At the GGA-PBEsol level, CsAgF3 [I4/mcm] shows a unit cell volume (20 atoms) of 343.1 Å³. At the GGA-PBEsol level, HfVW2Si4 [Pmm2] shows a volume of the conventional unit cell (Z = 1) of 119.3 Å³ and a volume per atom of 14.91 Å³. At the r²SCAN level, Ca2Hf7O16 [R-3] shows a cell volume (hexagonal axes, 75 atoms) of 913.5 Å³. At the GGA-PBEsol level, Ti2WP2 [P4/mbm] shows a unit cell volume of 137.7 Å³ and a number of formula units Z of 2. At the GGA-PBEsol level, LaTaO4 (lanthanum orthotantalate) [Cmc21] shows a cell volume V (Z = 4) of 323.7 Å³ and a volume per atom of 13.49 Å³. According to GGA-PBEsol, VAu [Pmma] has a conventional cell volume (4 atoms) of 59.18 Å³. According to r2SCAN+rVV10, C5H5Br3GaN [P21/c] has a volume of the conventional unit cell (Z = 4) of 960.6 Å³. At the r²SCAN level, Ru2Ga3 [I4/mmm] shows a volume of the conventional unit cell (Z = 2) of 137.8 Å³. At the r²SCAN level, Cu3S2 [Im-3] shows a volume of the unit cell of 618.8 Å³ and a number of formula units Z of 8. According to PET-OMAD-S (machine-learned potential), Al4P3As [R3m] has a cell volume (hexagonal axes, 24 atoms) of 505.0 Å³. At the PET-OMAD-S (machine-learned potential) level, Sr2CdAlBi4 [I-4m2] shows a volume of the unit cell of 467.6 Å³, a number of atoms in the cell of 16 and a volume per atom of 29.22 Å³. At the rVV10 level, ZrNb2WS8 [P3m1] shows a unit cell volume of 244.9 Å³, a number of atoms in the cell of 12 and a volume per atom of 20.41 Å³. At the r2SCAN+rVV10 level, KNi2Te3 [R-3m] shows a volume of the conventional unit cell (hexagonal axes) of 962.6 Å³, a number of atoms in the cell of 36 and a volume per atom of 26.74 Å³. At the r²SCAN level, Li2ZnGe3 [P3m1] shows a unit cell volume (Z = 1) of 102.1 Å³ and a volume per atom of 17.01 Å³. According to PET-OMat-S (machine-learned potential), Al5P3As2 [I-4m2] has a unit cell volume of 437.8 Å³ and a number of atoms in the cell of 20. According to PET-OMat-S (machine-learned potential), BaAgAl3 [I4mm] has a cell volume of 238.3 Å³ and a number of atoms in the cell of 10. According to PBE+D3(BJ), Bi5SbSe4Te5 [P3m1] has a volume of the unit cell (Z = 1) of 460.9 Å³. At the MS2 level, B4PAsSb2 [I-42m] shows a cell volume V of 240.4 Å³ and a number of atoms in the cell of 16. At the HSE level, Sr4Hg3Ga [Pmm2] shows a unit cell volume of 268.9 Å³ and a number of formula units Z of 1. According to PET-OMat-S (machine-learned potential), high-pressure delta-divanadium pentoxide has a conventional cell volume (28 atoms) of 298.4 Å³. At the GGA-PBEsol level, Co12PdRu3 [P-6m2] shows a cell volume of 180.7 Å³ and a number of atoms in the cell of 16. At the r2SCAN+rVV10 level, ReTe3 [I4mm] shows a cell volume V of 1536 Å³, a number of formula units Z of 12 and a volume per atom of 32.00 Å³. According to GGA-PBEsol, Mo2CoPt [I4/mmm] has a unit cell volume (8 atoms) of 109.9 Å³ and a volume per atom of 13.74 Å³. According to r²SCAN, Cu7Be6 [I4/mmm] has a unit cell volume of 252.2 Å³ and a number of atoms in the cell of 26. According to r²SCAN, Al2Ti5N3 [R-3m] has a cell volume V (hexagonal axes, 30 atoms) of 370.2 Å³. According to GGA-PBE, orthorhombic silicon(IV) selenide has a unit-cell volume (12 atoms) of 443.4 Å³. According to LDA, K3NaCuCl6 [R-3m] has a unit-cell volume (hexagonal axes, 33 atoms) of 848.4 Å³ and a volume per atom of 25.71 Å³. At the vdW-DF3-opt1 level, HfTiNbAu [P4mm] shows a unit-cell volume of 71.39 Å³, a number of atoms in the cell of 4 and a volume per atom of 17.85 Å³. According to r2SCAN+SOC, GaAl5Sb5As [Cm] has a volume of the unit cell of 677.1 Å³ and a number of atoms in the cell of 24. At the r²SCAN level, Pt2CdAl [P4/mmm] shows a volume of the unit cell (Z = 1) of 62.67 Å³. According to PBE+D3(BJ), rock-salt AgCl [Fm-3m] has a unit cell volume (8 atoms) of 168.9 Å³. At the GGA-PBEsol level, Be2C [Fm-3m] shows a conventional cell volume (12 atoms) of 80.10 Å³.